Ca₄SnBi₄ [No. 160] by r2SCAN meta-GGA -> volume of the conventional unit cell (hexagonal axes) 1813 Å³, number of formula units Z 6, volume per atom 33.57 Å³
DyPdIn [No. 189] by r2SCAN meta-GGA -> volume of the conventional unit cell (9 atoms) 194.0 Å³
MgPd₂Cd [No. 225] by r2SCAN meta-GGA -> conventional cell volume 262.1 Å³, number of formula units Z 4
Ge₄SSeTe₂ [No. 6] by rev-vdW-DF2 -> unit cell volume 201.8 Å³, number of formula units Z 1
La₂Ni₃PdZn₃Ge₃ [No. 156] by GGA-PBE -> unit-cell volume (12 atoms) 211.5 Å³
MgCdGe₂O₄ [No. 99] by rev-vdW-DF2 -> volume of the conventional unit cell 102.8 Å³, number of formula units Z 1
ZnSi [P21/m] by r2SCAN meta-GGA -> volume of the unit cell (Z = 2) 71.80 Å³
Co2FeSn [P4/mmm] by r2SCAN meta-GGA -> cell volume (Z = 1) 53.37 Å³
Sc₂Bi₄O₉ [No. 12] by GGA-PBEsol -> cell volume V 478.7 Å³, number of formula units Z 2
Zn₃CdS₄ [No. 221] by r2SCAN meta-GGA -> volume of the conventional unit cell 139.1 Å³, number of formula units Z 1
LiIn₃Bi [No. 107] by r2SCAN+rVV10 -> unit cell volume (10 atoms) 248.3 Å³
Zr₄Ge₂CN [No. 164] by PET-OMat-S (machine-learned potential) -> unit-cell volume (Z = 1) 130.5 Å³